Crystal  Space group  Theory  Remark  Result
Pt4Cu2In2B  I4/mmm  DFT (r2SCAN)  elastically unstable  elastic tensor component C11 178 GPa; elastic tensor component C12 241 GPa; elastic tensor component C13 152 GPa; elastic tensor component C33 215 GPa; elastic tensor component C44 19.2 GPa; elastic tensor component C66 39.8 GPa
Ca5Te4S  Immm  r2SCAN+rVV10  -  elastic tensor component C11 83.4 GPa; elastic tensor component C12 15.4 GPa; elastic tensor component C13 35.8 GPa; elastic tensor component C22 101 GPa; elastic tensor component C23 15.6 GPa; elastic tensor component C33 83.3 GPa
Al16Ni3Zr4  P4/mmm  DFT (r2SCAN)  -  elastic tensor component C11 197 GPa; elastic tensor component C12 82.5 GPa; elastic tensor component C13 70.8 GPa; elastic tensor component C33 220 GPa; elastic tensor component C44 51.2 GPa; elastic tensor component C66 87.4 GPa
Ag2PS5  Cm  r2SCAN+rVV10  -  elastic tensor component C44 13.5 GPa; elastic tensor component C55 12.0 GPa; elastic tensor component C66 7.5 GPa; elastic tensor component C15 6.7 GPa; elastic tensor component C25 0.5 GPa; elastic tensor component C35 2.3 GPa
Ba3Cu2Sb4  C2/m  r2SCAN+rVV10  -  elastic tensor component C44 21.1 GPa; elastic tensor component C55 23.4 GPa; elastic tensor component C66 22.1 GPa; elastic tensor component C15 0.8 GPa; elastic tensor component C25 -10.2 GPa; elastic tensor component C35 -2.9 GPa
Ag3Ca4Ga  Pmm2  DFT (r2SCAN)  -  elastic tensor component C11 41.1 GPa; elastic tensor component C12 34.7 GPa; elastic tensor component C13 26.0 GPa; elastic tensor component C22 61.1 GPa; elastic tensor component C23 34.2 GPa; elastic tensor component C33 59.6 GPa